formula; symmetry; theory; remark; energy of mixing from FePt and RuPt in the P4/mmm structure [meV/atom]
FeRuPt2; P4/mmm; RPA@PBEsol; doubtful: it includes the strain energy of another functional's geometry; 33.31